Crystal, Method, Remark, Result
"In0.3125Al0.625Ga0.0625Sb/AlSb, strained to GaSb (001)", HSE06 with spin–orbit coupling, -, electron barrier from the first layer into the second 0.002 eV; hole barrier from the first layer into the second 0.259 eV; calculated first layer's gap 1.195 eV; calculated second layer's gap 1.456 eV
InAs0.9375Sb0.0625/In0.125Al0.875Sb on Al0.9375Ga0.0625Sb(001), HSE06 with spin–orbit coupling, -, electron barrier from the first layer into the second 1.460 eV; hole barrier from the first layer into the second -0.170 eV; calculated first layer's gap 0.143 eV; calculated second layer's gap 1.433 eV
CaZr0.5Sn0.5O3/K0.5Ag0.5Ta0.5Sb0.5O3 on K0.5Ag0.5Ta0.5Sb0.5O3(001), a dielectric-dependent hybrid with spin–orbit coupling, this method failed a lab check: barrier for electrons, electron barrier from the first layer into the second -1.482 eV
"In0.125Al0.875N/Al0.6875Ga0.3125N, strained to GaN (0001)", HSE06 with spin–orbit coupling, -, electron barrier from the first layer into the second 0.155 eV; calculated first layer's gap 4.338 eV; calculated second layer's gap 4.447 eV
"Zn0.8125Mg0.1875Se/Hg0.25Mg0.75S, strained to Zn0.8125Mg0.1875Se (001)", HSE06 with spin–orbit coupling, -, electron barrier from the first layer into the second -0.392 eV; hole barrier from the first layer into the second 0.800 eV; calculated first layer's gap 2.486 eV; calculated second layer's gap 2.893 eV
GaSb/InP on InAs0.1875P0.8125(001), HSE06 with spin–orbit coupling, -, electron barrier from the first layer into the second -0.553 eV; hole barrier from the first layer into the second 1.19 eV; calculated first layer's gap 0.683 eV; calculated second layer's gap 1.32 eV
"InAs/AlAs0.1875Sb0.8125, strained to InAs (001)", HSE06 with spin–orbit coupling, -, electron barrier from the first layer into the second 1.29 eV; hole barrier from the first layer into the second -0.116 eV; calculated first layer's gap 0.300 eV; calculated second layer's gap 1.47 eV
"InAs/InP0.8125Sb0.1875, strained to InAs (001)", HSE06 with spin–orbit coupling, -, electron barrier from the first layer into the second 0.390 eV; hole barrier from the first layer into the second 0.006 eV; calculated first layer's gap 0.300 eV; calculated second layer's gap 0.696 eV